{"formula": "Ag2FeSnS4", "sg": "I-42m", "xc": "r2SCAN", "Curie-Weiss temperature θCW [K]": -71}
{"formula": "tetragonal AgZn2AlSe4", "sg": "I-42m", "xc": "r2SCAN", "average vibrational frequency of the silver atoms [cm-1]": 80, "average vibrational frequency of the zinc atoms [cm-1]": 138, "average vibrational frequency of the aluminum atoms [cm-1]": 314, "average vibrational frequency of the selenium atoms [cm-1]": 156}
{"formula": "monoclinic K3LaEr2Se6", "sg": "C2/m", "xc": "r2SCAN+rVV10", "average volume per atom [Å³/atom]": 29.2}
{"formula": "monolayer MoTe2 on Pt(111)", "xc": "r2SCAN+rVV10 with HSE06 band edges", "remark": "this method failed a lab check: a barrier's change between two contacts, against spectra", "electron barrier height [eV]": 0.862, "hole barrier height [eV]": 0.514}